First-principles data

* MnPd3Au6 (P-1): DFT (r2SCAN) Fermi-level density of states g(E_F) in the presence of SOC 0.31 per eV per atom
* GaV₃C (Cmcm, orthorhombic), (130) face: r²SCAN+rVV10 work function 4.78 eV